Computed values

BeZnS2 in P-4m2 / DFT (r2SCAN) / unit cell volume: 67.57 Å³ / number of atoms in the cell: 4
Sn2Bi2Te4S in Cm / DFT (r2SCAN) / cell volume (18 atoms): 614.7 Å³